Simulation summary

formula  symmetry  theory  result
DyRhGe (dysprosium rhodium germanide)  Pnma  r2SCAN  volume of the unit cell 223.0 Å³; number of atoms in the cell 12
BaAgAs₂ (barium silver arsenide)  Cmcm  r²SCAN+rVV10  volume of the unit cell (Z = 4) 399.2 Å³; volume per atom 24.95 Å³